Computed values

r2SCAN+rVV10 predicts that C7H5N5O3 in #62 has a theoretical band gap of 1.8 eV.

r2SCAN predicts that Bi2CuMnS5 in Cmc21 has a theoretical band gap of 0.0 eV.

PBE0 gives Cl6Ge2Pb in #12 ([100] axis strained by -3%, remaining dimensions unchanged) a theoretical band gap of 4.4 eV.

HSE06 predicts that GaLa3O6 in #36 has a theoretical band gap of 5.5 eV.

HSE06 predicts that RbEu4F10 in I4/mmm has a theoretical band gap of 0.0 eV.

r2SCAN predicts that InGa5NPAs4 in Pmm2 has a theoretical band gap of 0.2 eV.

r2SCAN gives Fe2MnPt3 in #12 (remark: not the ground state) a theoretical band gap of 0.0 eV.

HSE06 gives GaPtV in #216 a theoretical band gap of 1.2 eV.

HSE06 predicts that carbon tetrachloride phase III has a theoretical band gap of 5.9 eV.

HSEsol predicts that YZrSnC in P-3m1 has a theoretical band gap of 0.0 eV.

HSE06 gives C16H20O3 in #2 a theoretical band gap of 2.9 eV.

r2SCANh gives AuCu2PSe4 in I-42m a theoretical band gap of 0.8 eV.